Calculated properties

Formula	Symmetry	Case	Method	Remark	Result
Sr3Ga3Ge2NbO14	P321	-	r²SCAN	-	optical dielectric constant 3.45; phonon contribution to the static permittivity 11.4; refraction index 1.86; birefringence Δn 0.080; reflectance in the transparent region below the gap 0.090; electronic contribution to the polarizability 33.5 Å³ per formula unit
ReLi2Cl6	R-3	-	rVV10	-	net magnetic moment μ 0.33 Bohr magnetons per atom
Al2Pt8Rh	C2/m	-	r²SCAN	-	calculated band gap Eg 0.00 eV
La3ZnGaSe7	P63	Zr on La's site	HSE	-	(0/+1) thermodynamic transition level above the valence band edge 1.50 eV; (0/+1) thermodynamic transition level below the conduction band edge 0.95 eV
CuAlSn2O6	C2/m	-	r2SCAN+rVV10	-	formation energy per atom -2.03 eV atom⁻¹
Mo3ZrB2C2	Amm2	-	r²SCAN	-	net magnetic moment μ 0.00 Bohr magnetons per atom
BiDyNdO4Cl	P4mm	-	HSE	4f moments left out	net magnetic moment μ 0.00 Bohr magnetons per atom
Hf3ZnO	Cmcm	-	r²SCAN	-	length of lattice vector a 3.350 Å; lattice parameter b 11.06 Å; c lattice constant 8.734 Å
V2BeO6	C2	-	r2SCAN+U	-	relative volume change on filling with lithium 6.2 %; average lithium insertion voltage 2.68 V; decomposition energy after filling with lithium (negative if stable) 92 meV atom⁻¹; inserted Li per f.u. 1; avg. E_bind per interstitial Li atom 2.68 eV
Ga2PtCl8	C2/m	-	r2SCAN+rVV10	-	calculated minimum direct energy gap 2.49 eV; bandgap calculated with spin–orbit coupling (SOC) 2.27 eV
zinc-blende SiC	-	vacancy-H pair (V_C–H_i)	HSE	-	binding energy (positive if bound) for EF = Ev + Eg/2 1.22 eV; binding energy (positive if bound) for n-type limit, EF = Ec 1.76 eV; binding energy (positive if bound) for neutral pair from neutral constituents 2.73 eV
CsTeF5	Pnma	-	r2SCAN shifted to the HSE06 gap	-	photon energy at which the direct absorption coefficient reaches 1 μm⁻¹ 6.61 eV; calculated onset–gap separation (E_onset − E_gap) 0.22 eV; photon energy at which the direct absorption coefficient reaches 10 μm⁻¹ 7.01 eV; direct contribution to the absorption coefficient at 589 nm 0.00 per μm; limiting efficiency of a 0.5-micrometre-thick solar cell based on the direct absorption spectrum 0.0 %
Ga3Au2Mg4	P-1	-	r²SCAN	-	gold 5d occupation number per atom 9.7; centroid of the occupied Au 5d PDOS (EF = 0) -5.56 eV; gallium 4s occupation number per atom 1.6; centroid of the occupied Ga 4s PDOS (EF = 0) -6.32 eV; gallium 4p occupation number per atom 2.9; centroid of the occupied Ga 4p PDOS (EF = 0) -3.08 eV
RhVGe	P4/nmm	-	r²SCAN	-	V-3d N(EF) per eV per V atom 0.54; Rh-4d N(EF) per eV per Rh atom 0.26; Ge-4s N(EF) per eV per Ge atom 0.005; Ge-4p N(EF) per eV per Ge atom 0.070
Al2ZnAg8	C2/m	-	r²SCAN	-	perceptual lightness L* 87; CIE a* 4; b* value 5; C*ab 7
ZnAuBa	C2/m	-	r²SCAN	-	ε1 at 633 nm -5.9; ε″(633 nm) 13
InAg2SbS4	Pmn21	-	r²SCAN	-	r2SCAN band gap without spin-orbit coupling 1.40 eV
Ni2Ga3 on Ge(110)	-	-	r2SCAN with HSE06 band edges	this method failed its lab check	Schottky barrier to the conduction band 0.51 eV; Schottky barrier to the valence band 0.14 eV
(1 0 1) Au2LaSi2 surface	I4/mmm	top layer half a plane of La, then Au	r²SCAN	-	WF 2.96 eV
YbCo6Ge6	P6/mmm	-	r²SCAN	-	imaginary part of the dielectric constant due to interband transitions at 0.5 eV 62; imaginary part of the dielectric constant due to interband transitions at 0.75 eV 42; imaginary part of the dielectric constant due to interband transitions at 1 eV 36; imaginary part of the dielectric constant due to interband transitions at 1.25 eV 27; imaginary part of the dielectric constant due to interband transitions at 1.5 eV 25; imaginary part of the dielectric constant due to interband transitions at 2 eV 16
Ca2Mg3In2	C2/m	-	r²SCAN	-	perceptual lightness L* 85; CIE a* 0.00; b* value 3; C*ab 3
ordered InAs0.5P0.5	I-42d	-	r2SCAN+rVV10	-	mn* parallel to the (001) plane 0.051 m_e; electron mass parallel to the c-axis 0.050 m_e
BiSc5Se4	Immm	-	r²SCAN	-	electronic density of states near the Fermi level (within about 0.2 eV) 0.562 states/eV per atom; shear modulus (VRH average) 42.84 GPa; polycrystalline Young's modulus (Hill) 109.2 GPa; isotropic Poisson ratio (VRH) 0.274; longitudinal wave velocity of the polycrystalline aggregate 4.904 km/s; polycrystalline shear wave velocity 2.734 km/s
Sn3FeY	Amm2	-	r²SCAN	-	Fe–Sn nearest-neighbor distance 2.61 Å; Y–Fe nearest-neighbor distance 3.10 Å